Simulation summary

[vdW-DF3-opt2] Ag1 Br2 I2 in R-3m: net moment per formula unit = 0.00 μB
[PBEsol] Nd3InN in Pm-3m (remark: other calculations of this phase find no net moment): magnetic moment = 10.64 μB/formula unit
[PBE] Sr2RuTiO6 in P4/mmm (remark: doubtful): net magnetic moment = 0.16 μB per formula unit
[r2SCAN] Cs1 Nb3 S6 in P-62m: magnetic moment per formula unit = 0.72 μB
[r2SCAN+rVV10] Ba1 Cd1 H1 Sb1 in P4/nmm: total magnetic moment = 0.00 μB per formula unit
[r2SCAN] Al1 O5 Sb1 Sr2 in Pna2_1: magnetic moment = 0.00 μB/formula unit
[r2SCAN] Ag1 Ce2 O2 Se2 in P-4m2: magnetic moment = 1.00 μB per formula unit
[r2SCAN] Cu4 K1 Se3 in P4/mmm: total magnetic moment per formula unit = 0.00 μB
[r2SCAN] O4 Th1 Ti1 in P2_1/c: net moment per formula unit = 0.00 μB
[r2SCAN+D4] Bi1 H2 Li1 O4 in P1: magnetic moment = 0.00 μB per formula unit
[r2SCAN] Sn3SeS2 in P31: total spin moment = 0.00 μB per formula unit
[r2SCAN] SrPtAs2O5 in Pnma: total magnetic moment = 0.00 μB per formula unit
[r2SCAN] Be1 Ge1 Ta1 in P6_3/mmc: net magnetic moment = 0.00 μB/formula unit
[TASK] CoPtPdCu in F-43m (remark: another spin order may be lower): magnetic moment = 2.74 μB per formula unit
[r2SCAN] C3 In2 Ti5 in R-3m: total magnetic moment = 0.00 μB/formula unit
[r2SCAN+U] Br9 Cs3 V2 in P6_3/mmc (remark: the magnetic order is undecided): net moment = 4.00 μB/formula unit
[r2SCAN] SrIn14TcO24 in P-1 (remark: the magnetic order is undecided): total magnetic moment per formula unit = 3.00 μB
[rVV10] Pt1 Se10 Sn2 V2 in Cm (remark: doubtful): net moment = 0.20 μB/formula unit
[r2SCAN+U] Ti2VO5 in Cmcm: total spin moment per formula unit = 3.00 μB
[r2SCAN] Be1 Ce2 Ir3 in R-3m: total spin moment = 0.82 μB/formula unit
[HSE06] Ru2 Si2 U1 in I4/mmm: net moment per formula unit = 2.64 μB
[WC] Al3 Co1 Ni2 in P3m1 (remark: another spin order may be lower): net magnetic moment = 1.41 μB per formula unit
[PBE] Br2 Mo1 N2 Te1 in P-6m2 (remark: doubtful): net magnetic moment = 0.39 μB/formula unit
[r2SCAN] Mg2CoH5 (magnesium cobalt hydride) in I4mm: total magnetic moment = 0.00 μB per formula unit